DFT results

| crystal | symmetry | theory | result |
|---|---|---|---|
| Ga2Ge3O16Zn7 | P2 | r2SCAN | unit cell volume (28 atoms) 290.4 Å³; volume per atom 10.37 Å³ |
| BaSrTa2N2S4 | I4mm | SevenNet-0 (machine-learned potential) | unit cell volume 413.0 Å³; number of formula units Z 2 |
| N6Nb2TaV3 | P-6 | PBEsol | unit cell volume 123.7 Å³; number of formula units Z 1; volume per atom 10.31 Å³ |
| Ba2GePtRh | P4/nmm | r2SCAN | unit cell volume (Z = 2) 288.7 Å³; volume per atom 28.87 Å³ |